When Sc3Y5 (space group Cmmm, no. 65) is calculated with r2SCAN, the cell volume (Z = 2) is 490.9 Å³.

When Hg6SeTe5 (space group P-4m2, no. 115) is calculated with Stillinger-Weber (force field), the cell volume is 392.7 Å³, the number of atoms in the cell is 12 and the volume per atom is 32.73 Å³.

When Au3In (space group I4/mmm, no. 139) is calculated with MACE-MPA-0 (machine-learned potential), the cell volume is 152.1 Å³ and the number of atoms in the cell is 8.

We ran SevenNet-l3i5+D3(BJ) (machine-learned potential) on CdI2-type HfS2 and found that its cell volume (3 atoms) is 64.95 Å³.

When NbTiMoS6 (space group P3m1) is calculated with r2SCAN+D3(BJ), the cell volume (9 atoms) is 168.0 Å³.

When SnSi2Ge3 (space group Imm2) is calculated with PET-MAD-S 1.6 (machine-learned potential), the cell volume is 282.8 Å³ and the number of atoms in the cell is 12.

When BaO6PbZr2 (space group P4/mmm, no. 123) is calculated with PBE, the cell volume (Z = 1) is 149.1 Å³.

When BiIMg2 (space group I-42d, no. 122) is calculated with r2SCAN+rVV10, the cell volume (Z = 4) is 588.0 Å³.

We ran RPBE on C40 NbSi2 (space group P6222) and found that its cell volume (Z = 3) is 134.5 Å³ and its volume per atom is 14.94 Å³.

When BiNbO4 (space group I41/a, no. 88) is calculated with HSE06, the cell volume (Z = 4) is 320.5 Å³.

When O15Sr5V4 (space group P-3m1, no. 164) is calculated with HSE06, the cell volume is 283.4 Å³ and the number of formula units Z is 1.

When B11 CuTi is calculated with r2SCAN, the cell volume is 56.43 Å³ and the number of formula units Z is 2.